Calculated properties

SrRhP2O8 (C2/m, #12); r2SCAN meta-GGA (remark: has imaginary modes; may be too low, without LO-TO splitting); frequency of the highest phonon mode: 1169 cm⁻¹
HfMgN2 (I41/amd, #141); r2SCAN meta-GGA; dimensionless Fröhlich coupling strength for electrons: 0.828; polaron binding energy E_pol (electron): 68 meV; electron polaron effective mass: 0.33 m0; Frohlich coupling strength for holes: 1.12; binding energy E_pol of a hole polaron: 92 meV; hole-polaron mass m_pol: 0.83 m0
Ta2Nb3B6 (Cmmm); r2SCAN meta-GGA; elastic tensor component C44: 247 GPa; elastic tensor component C55: 262 GPa; elastic tensor component C66: 210 GPa
SnAg2Se3 (Imm2, #44); HSE06 with spin–orbit coupling; smallest eigenvalue of the electron effective-mass tensor: 0.046 m0; electron effective mass along the heaviest direction: 0.12 m0; n-type DOS effective mass: 0.064 m0; Nc at 300 K: 4.1e+17 per cm³; mh*: 0.47 m0; hole effective mass along the lightest direction: 0.19 m0
amorphous Ge30Sb16As8Te46; r2SCAN with HSE06's shift (remark: a learned potential made the glass; this method failed a lab check: Tauc gap, between like materials); calculated band gap energy by the Tauc method: 0.589 eV
LuNaTe2 (R-3m, #166); DFT (PBEsol); total (electronic + ionic) dielectric constant: 15.6
AuPd6Sb (P4/mmm, #123); r2SCAN meta-GGA; bulk modulus: 171 GPa
LiSrAmTeO6 (Pc); r2SCAN meta-GGA; magnitude of CQ(Sr): 41.5 MHz; highest nuclear quadrupole resonance frequency of strontium: 6.72 MHz; electric field gradient (EFG) Vzz at tellurium nuclei: 0.90 ×10²¹ V/m²; η of the EFG at Te: 0.35
Sn3Ti2O10 (Cmm2, #35); r2SCAN meta-GGA; Pugh's ratio B/G: 2.08; compressional wave velocity: 7.77 km/s; S-wave velocity VS: 4.21 km/s; average sound velocity: 4.69 km/s; Debye temperature θD: 620 K; theoretical minimum κL: 1.8 W/(m K)
Rh5Ho2B4 (Fmmm, #69); r2SCAN+rVV10; ρ_calc: 10.09 g/cm^3; decomposition energy ΔEd (compound minus competing phases): 2 meV atom⁻¹; density of states at the Fermi level: 0.32 per eV per atom
Ta(110) in contact with MgTiO3(0001); r2SCAN+rVV10 (remark: this method failed a lab check: a work of adhesion's change between two substrates); work of interfacial separation per unit area: 1.93 J m-2; min(W_sep, 2γ_metal): 1.93 J m-2; equilibrium wetting angle θeq: 109 deg
AgLaYAl (F-43m); MS1; DOS near EF (about ±0.2 eV): 0.856 states/eV per atom; Fermi velocity averaged over the Fermi surface: 2.534 10⁵ m/s